Ba3Bi5 in Fdd2, (001) surface by r2SCAN+rVV10 => surface energy 0.48 J/m²